Q: What does r²SCAN give for FeOs on amorphous SiO2 (remark: a learned potential made the glass)?
A: The effective work function is 4.589 eV, the work function of the parted electrode is 4.845 eV and the unrelaxed work of separation is 0.815 J/m².

Q: What does r²SCAN give for AlHf on a HfO₂ substrate (remark: a learned potential made the glass; this method failed a lab check: effective work function on HfO₂)?
A: The effective work function is 3.559 eV.

Q: What does r²SCAN give for ZrSi on a HfO₂ substrate (remark: a learned potential made the glass; this method failed a lab check: effective work function on HfO₂)?
A: The effective work function is 3.68 eV.

Task: estimate the r²SCAN result for crystalline CrOs on a HfO₂ substrate, interfacial oxygen 2 nm⁻² (remark: a learned potential made the glass; this method failed its lab check).
Answer: effective work function 4.445 eV

Task: estimate the r²SCAN result for crystalline NbZn on amorphous HfSiO4 with 2 O/nm² between them (remark: a learned potential made the glass; this method failed its lab check).
Answer: effective work function 4.214 eV

Task: estimate the r²SCAN result for CoRu on a HfO₂ substrate (remark: a learned potential made the glass; this method failed a lab check: effective work function on HfO₂).
Answer: effective work function 4.40 eV

Task: estimate the r²SCAN result for Ru₃Os on a HfO₂ substrate (remark: a learned potential made the glass; this method failed a lab check: effective work function on HfO₂).
Answer: effective work function 4.44 eV

Task: estimate the r²SCAN result for Ir3Ti on amorphous SiO2 (remark: a learned potential made the glass).
Answer: effective work function 4.45 eV, work function of the parted electrode 4.35 eV and unrelaxed work of separation 1.14 J/m²

Q: What does r²SCAN give for Ta3Pt on amorphous ZrO2 (remark: a learned potential made the glass; this method failed a lab check: effective work function on HfO₂)?
A: The effective work function is 3.907 eV.

Q: What does r²SCAN give for crystalline Ta₃Nb on a ZrO₂ substrate, interfacial oxygen 7 nm⁻² (remark: a learned potential made the glass; this method failed its lab check)?
A: The effective work function is 3.734 eV.

Q: What does r²SCAN give for largely disordered Zn₃Au on an Al₂O₃ substrate, interfacial oxygen 4.5 nm⁻² (remark: a learned potential made the glass; this method failed its lab check)?
A: The effective work function is 4.719 eV.

Q: What does r²SCAN give for HfRh on amorphous SiO2 (remark: a learned potential made the glass)?
A: The effective work function is 4.06 eV, the work function of the parted electrode is 3.64 eV and the unrelaxed work of separation is 2.13 J/m².

Q: What does r²SCAN give for Nb₃La on a HfO₂ substrate (remark: a learned potential made the glass; this method failed a lab check: effective work function on HfO₂)?
A: The effective work function is 3.377 eV.

Q: What does r²SCAN give for crystalline NbAlN₂ on a HfO₂ substrate, interfacial oxygen 7 nm⁻² (remark: a learned potential made the glass; this method failed its lab check)?
A: The effective work function is 4.690 eV.

Task: estimate the r²SCAN result for crystalline Ru₃Cd on a ZrO₂ substrate (remark: a learned potential made the glass; this method failed its lab check).
Answer: effective work function 4.434 eV

Task: estimate the r²SCAN result for largely disordered NbTl on a ZrO₂ substrate (remark: a learned potential made the glass; this method failed its lab check).
Answer: effective work function 3.849 eV